1. Ba1 Ir2 O6 Sn1 (space group No. 148), (0001) surface: r2SCAN valence band maximum below the vacuum level 1.20 eV
2. Ag1 F5 Sn1 (space group No. 15), (1 0 2̄) surface, outermost layer F, subsurface AgSnF₃, from the bulk band edges: r2SCAN valence band maximum below the vacuum level 6.72 eV
3. I3 Y1, ultrathin sheet: PBEsol valence band maximum below the vacuum level 5.78 eV
4. BaSi7P10 (space group P1), (01-1) surface, ending in P over Si and P, from the bulk band edges: HSE06 valence band maximum below the vacuum level 5.13 eV
5. C₂H₁₀CdCl₄N₂ (space group No. 14), (1 0 0) surface, outermost layer a half layer of Cd, subsurface Cl, from the bulk band edges: r2SCAN+rVV10 valence band maximum below the vacuum level 7.57 eV
6. F6 Li1 Sb1 (space group No. 148), (011̄2) surface, outermost layer F, subsurface 2 F, from the bulk band edges: HSE06 valence band maximum below the vacuum level 12.43 eV
7. MgGaMoO4 (space group Imma), (001) surface, ending in Ga over Mo2O4, from the bulk band edges: r2SCAN+U valence band maximum below the vacuum level 5.48 eV
8. Fe2 O5 Sr3 (space group No. 71), (0 0 1) surface, outermost layer O, subsurface Sr, from the bulk band edges: r2SCAN+U valence band maximum below the vacuum level 2.91 eV
9. ScIn3AlN5 (space group Imm2), (100) surface, 6.9 Å film: HSE06 valence band maximum below the vacuum level 5.44 eV
10. Bi1 Sb1 Se3 (space group No. 62), (1 0 3) surface, outermost layer Se, subsurface Se, Se, BiSb (out of BiSbSe) and BiSbSe, from the bulk band edges: r2SCAN+rVV10 valence band maximum below the vacuum level 5.41 eV
11. MgB2C2 (space group Pnnm), (110) surface, ending in B over C and B, from the bulk band edges: HSE06 valence band maximum below the vacuum level 4.12 eV
12. T′-La₂CuO₄ (space group No. 139), (1 0 3) surface, outermost layer a half layer of O, subsurface O and La, from the bulk band edges: r2SCAN valence band maximum below the vacuum level 5.28 eV
13. O7 Pr3 Ru1 (space group No. 38), (1 0 0) surface, outermost layer Pr₂O₃, subsurface 2 O, from the bulk band edges: r2SCAN (remark: 4f levels left out) valence band maximum below the vacuum level 4.15 eV
14. Hg2CdS3 (space group Cmc21), (110) surface, ending in HgCdS2 over HgCdS2, from the bulk band edges: HSE06 valence band maximum below the vacuum level 6.11 eV
15. CsSb2F7 (space group C2/c), (100) surface, ending in half a plane of F over SbF, from the bulk band edges: r2SCAN valence band maximum below the vacuum level 7.47 eV
16. ordered Sr₀.₅Ca₀.₅F₂ (space group No. 166), (011̄5) surface, outermost layer F, subsurface Ca, from the bulk band edges: r2SCAN valence band maximum below the vacuum level 7.74 eV
17. ilmenite ZnSnO₃, (112̄0) surface, film thickness 8.0 Å: PBEsol valence band maximum below the vacuum level 7.04 eV
18. Ag2 Ba1 Ge1 S4 (space group No. 121), (1 0 0) surface, outermost layer 2 S, subsurface BaAg₂Ge, from the bulk band edges: HSE06 valence band maximum below the vacuum level 5.56 eV
19. B2 F10 H1 Pr1 (space group No. 11), (1 0 0) surface, outermost layer F (out of F₃B), subsurface F, B (out of FB), 2 F, F (out of FB), F₂B (out of F₃B) and Pr, from the bulk band edges: r2SCAN (remark: 4f levels left out) valence band maximum below the vacuum level 11.38 eV
20. ordered Mg₀.₅Cd₀.₅Se (space group No. 160), (101̄4) surface, outermost layer a half layer of MgCd, subsurface 2 Se, from the bulk band edges: r2SCAN+rVV10 valence band maximum below the vacuum level 6.50 eV
21. chalcopyrite CuBSe₂, (1 1 0) surface: r2SCAN+rVV10 valence band maximum below the vacuum level 5.30 eV
22. ordered Cd₀.₂₅Zn₀.₇₅Te (space group No. 215), (2 1 0) surface, outermost layer a half layer of Zn, subsurface Te, from the bulk band edges: HSE06 valence band maximum below the vacuum level 5.71 eV
23. N2 Pr4 Te3 (space group No. 62), (0 1 1) surface, outermost layer Te, subsurface Pr, from the bulk band edges: r2SCAN+rVV10 (remark: 4f levels left out) valence band maximum below the vacuum level 4.71 eV
24. ordered Mg₀.₇₅Hg₀.₂₅Te (space group No. 215), (1 1 0) surface, outermost layer Mg₂Te₂, subsurface MgHgTe₂, from the bulk band edges: r2SCAN+rVV10 valence band maximum below the vacuum level 5.78 eV